{"formula": "HfO6PdSr2", "sg": "#14", "xc": "DFT (r2SCAN)", "gap slope with pressure [meV/GPa]": 23.3, "theoretical gap slope with log volume [eV]": -4.03, "theoretical least direct gap slope with log volume [eV]": -3.99, "hydrostatic bulk modulus [GPa]": 173}
{"formula": "C3O9Rb2Sr2", "sg": "#199", "xc": "DFT (r2SCAN)", "highest phonon frequency [cm-1]": 1521, "highest longitudinal phonon frequency at gamma [cm-1]": 1514, "mean phonon frequency [cm-1]": 481, "Debye temperature of the mean phonon frequency [K]": 923, "widest phonon gap [cm-1]": 423, "zero point energy [meV/atom]": 89.5}
{"formula": "LiO6ScTi2", "sg": "#148", "xc": "PBE0", "theoretical least direct gap [eV]": 6.12, "density [g/cm³]": 3.48, "energy above competing phases [meV/atom]": 88}
{"formula": "LaRuZn2", "sg": "#11", "xc": "DFT (r2SCAN)", "unscreened plasma energy of free electrons [eV]": 3.26, "least unscreened plasma energy over polarisations [eV]": 2.91, "lowest plasmon [eV]": 12.46, "sunlight absorbed by an opaque piece [%]": 42, "daylight through a 10 nm film [%]": 23, "width of hyperbolic range [eV]": 0.00}
{"formula": "CCo2In2Y2", "sg": "#12", "xc": "DFT (r2SCAN)", "volume [Å³/atom]": 19.0}
{"formula": "Cu2MoO4", "sg": "#70", "xc": "DFT (r2SCAN)", "remark": "no self-trapped carrier was found", "hole self-trapping energy [eV]": 0.00}
{"formula": "GeHf2N", "sg": "#194", "case": "in the Ti2GeN lattice", "xc": "DFT (r2SCAN)", "resistivity from phonons at 300 K (in the basal plane) [μΩ cm]": 9.779, "resistivity from phonons at 300 K (along c) [μΩ cm]": 18.49, "electron-phonon coupling constant λ": 0.432, "electrons' mean free path at 300 K [nm]": 9.279}
{"formula": "Cs2PdICl3", "sg": "Amm2", "xc": "r2SCAN+rVV10", "electron mass (along c) [m_e]": 0.60, "electron mass (along b) [m_e]": 0.90, "electron mass (along a) [m_e]": 22}
{"formula": "AlPtScSi", "sg": "#36", "xc": "DFT (r2SCAN)", "absorption of a small sphere in water (400 to 700 nm) [μm²/μm³]": 13, "absorption of a small sphere in water (700 to 1350 nm) [μm²/μm³]": 4.2}
{"formula": "iron-titanium-boron glass (61 at.% Fe, 10 at.% Ti and 29 at.% B)", "xc": "DFT (r2SCAN)", "remark": "a learned potential made the glass", "harmonic heat capacity (100 K) [J/(g K)]": 0.233, "harmonic heat capacity (150 K) [J/(g K)]": 0.343, "harmonic heat capacity (200 K) [J/(g K)]": 0.414, "harmonic heat capacity (250 K) [J/(g K)]": 0.461, "harmonic heat capacity (300 K) [J/(g K)]": 0.492, "harmonic heat capacity (400 K) [J/(g K)]": 0.530}
{"formula": "In2P2Sr", "sg": "#194", "case": "T = 300 K", "xc": "r2SCAN+rVV10", "frequency below which heat is carried (50%) [cm-1]": 51, "frequency below which heat is carried (90%) [cm-1]": 119}
{"formula": "O2RbSm", "sg": "#166", "case": "T = 300 K", "xc": "DFT (r2SCAN)", "frequency below which heat is carried (50%) [cm-1]": 82, "frequency below which heat is carried (90%) [cm-1]": 164}